First-principles data

Formula  Symmetry  Theory  Result
CaAg$_2$ZnGa  No. 44  r²SCAN  unit-cell volume (10 atoms) 203.9 Å³
SmS$_2$ (samarium disulfide)  No. 57  rVV10  unit cell volume 279.3 Å³; number of atoms in the cell 12
ZrMoCN  No. 164  PBEsol  volume of the unit cell (8 atoms) 90.76 Å³; volume per atom 11.34 Å³
K$_5$Ni$_3$N$_3$  No. 189  r²SCAN  unit-cell volume 238.4 Å³; number of formula units Z 1
CdRhPdZn  No. 216  r²SCAN  unit-cell volume (16 atoms) 241.7 Å³; volume per atom 15.10 Å³
Sr$_2$Ca$_2$Bi$_2$S  No. 139  r²SCAN  unit-cell volume 476.1 Å³; number of formula units Z 2; volume per atom 34.00 Å³
Fe3Ni2  P4/mmm  MACE-MPA-0 (machine-learned potential)  cell volume V (10 atoms) 115.1 Å³
Mg$_3$STe$_2$  No. 44  PET-OMat-S+D3(BJ) (machine-learned potential)  volume of the unit cell (12 atoms) 346.7 Å³
MgZrIrAl  No. 216  MACE-MPA-0 (machine-learned potential)  volume of the unit cell (16 atoms) 270.6 Å³
Ba$_6$Zn$_2$AgIn$_3$  No. 71  r²SCAN  volume of the unit cell 879.6 Å³; number of formula units Z 2
Hg$_2$Si$_2$O$_5$  No. 1  HSE06  unit-cell volume (9 atoms) 169.8 Å³
PbNi$_2$F$_6$  No. 162  r2SCAN+U  cell volume (Z = 1) 127.4 Å³
InScO$_3$  No. 156  LAK  volume of the conventional unit cell 60.67 Å³; number of formula units Z 1
HfGeTe  No. 129  r²SCAN  unit-cell volume 128.2 Å³; number of atoms in the cell 6; volume per atom 21.36 Å³
Mg$_4$SnSiO$_8$  No. 216  PBE+D3  volume of the conventional unit cell 604.2 Å³; number of atoms in the cell 56; volume per atom 10.79 Å³
Hf2Pd3In  P-3m1  r²SCAN  conventional cell volume (12 atoms) 214.7 Å³
ordered In$_{0.5}$Al$_{0.5}$Te  No. 187  r2SCAN+D3(BJ)  volume of the conventional unit cell 269.0 Å³; number of atoms in the cell 8
Tl3TaSe2S2  Fmm2  r2SCAN+rVV10  conventional cell volume 937.9 Å³; number of formula units Z 4; volume per atom 29.31 Å³
Tl$_4$Ga$_4$Se$_7$Te  No. 156  rev-vdW-DF2  conventional cell volume 457.7 Å³; number of atoms in the cell 16; volume per atom 28.61 Å³
CsGd$_2$CuS$_4$  No. 63  r2SCAN+rVV10  volume of the unit cell (32 atoms) 781.4 Å³
NbPtGa  No. 216  SCAN  unit cell volume 213.4 Å³; number of atoms in the cell 12
SrP  No. 189  HSE06  unit cell volume (Z = 6) 339.8 Å³
Sr$_2$LiPd$_4$Sb$_3$  No. 115  PBEsol  volume of the unit cell (10 atoms) 218.0 Å³; volume per atom 21.80 Å³
Ru2P  Fm-3m  PBE  unit cell volume (12 atoms) 170.9 Å³; volume per atom 14.24 Å³